Calculations on a sheet of cadmium(II) bromide (2L, θ = 0°, Br aligned over a deeper Br atom) with rev-vdW-DF2 yield a binding energy of the two layers of 0.191 J/m².